Simulation summary

With MACE-MPA-0 (machine-learned potential), we obtain for Au4CuBi4 (I-42m) a volume of the unit cell (18 atoms) of 448.5 Å³.

Calculations on Al2In2N2PAs (Pmm2) with LDA yield a volume of the unit cell of 138.3 Å³ and a number of atoms in the cell of 8.

Calculations on Ge2NbOF7 (P21) with r2SCAN+rVV10 yield a volume of the unit cell (22 atoms) of 318.8 Å³ and a volume per atom of 14.49 Å³.

Calculations on BiPO4 (Cmcm) with SevenNet-0 (machine-learned potential) yield a volume of the unit cell (24 atoms) of 332.4 Å³ and a volume per atom of 13.85 Å³.

Calculations on NaMnSe2 (C2/m) with r2SCAN yield a volume of the unit cell of 172.7 Å³ and a number of formula units Z of 2.

With PBEsol, we obtain for trinickel silicide (Pm-3m) a volume of the unit cell of 41.46 Å³ and a number of atoms in the cell of 4.

Calculations on manganese tetrafluoride (Cmce) with r2SCAN+rVV10 yield a volume of the unit cell (Z = 4) of 222.4 Å³.

With LAK, we obtain for pyrite-type rhodium diselenide a volume of the unit cell (12 atoms) of 237.5 Å³.

With r2SCAN, we obtain for CuAu3Ga3AlTe8 (P-4) a volume of the unit cell (Z = 1) of 469.8 Å³.

Calculations on HfTi2Si3 (Cmmm) with PBEsol yield a volume of the unit cell (Z = 2) of 181.4 Å³.

With PBEsol, we obtain for Cu7NiAl8S16 (P-4m2) a volume of the unit cell of 573.8 Å³, a number of atoms in the cell of 32 and a volume per atom of 17.93 Å³.

Calculations on K2SrCdNiS4 (Cm) with PBEsol yield a volume of the unit cell of 455.5 Å³ and a number of atoms in the cell of 18.

With PBEsol, we obtain for LaZnAg3Si2 (Amm2) a volume of the unit cell (Z = 2) of 252.3 Å³.

Calculations on Ru2Ir2Cu3Al7 (P4mm) with PBE yield a volume of the unit cell (Z = 1) of 189.1 Å³.

With r2SCAN+SOC, we obtain for Ta3Mo2 (R-3m) a volume of the unit cell (hexagonal axes, Z = 3) of 253.9 Å³ and a volume per atom of 16.92 Å³.

With PET-OMAD-S (machine-learned potential), we obtain for B1 rubidium chloride a volume of the unit cell (8 atoms) of 280.1 Å³ and a volume per atom of 35.01 Å³.

Calculations on CuTiNS (R-3m) with PBEsol yield a volume of the unit cell (hexagonal axes) of 299.5 Å³ and a number of atoms in the cell of 24.

With PET-OMat-S (machine-learned potential), we obtain for BaFe2Se4 (I4/m) (remark: not the ground state) a volume of the unit cell (Z = 2) of 351.2 Å³ and a volume per atom of 25.08 Å³.

Calculations on Sc8InS4 (I4/m) with PET-OMat-S (machine-learned potential) yield a volume of the unit cell (26 atoms) of 542.2 Å³.

With r2SCAN, we obtain for CaHfGeO5 (C2/c) a volume of the unit cell of 424.6 Å³ and a number of formula units Z of 4.

With r2SCAN+rVV10, we obtain for Li3SiSe4 (P-1) a volume of the unit cell (Z = 2) of 366.1 Å³.

Calculations on TeO3 (R-3c) with PET-OMat-S+D3(BJ) (machine-learned potential) yield a volume of the unit cell (hexagonal axes, Z = 6) of 281.7 Å³.

With r2SCAN+rVV10, we obtain for C12H11NO6 (P-1) a volume of the unit cell of 559.2 Å³ and a number of formula units Z of 2.

With r2SCAN+U+rVV10, we obtain for CuFeRh2O5 (Cmc21) a volume of the unit cell (36 atoms) of 372.6 Å³ and a volume per atom of 10.35 Å³.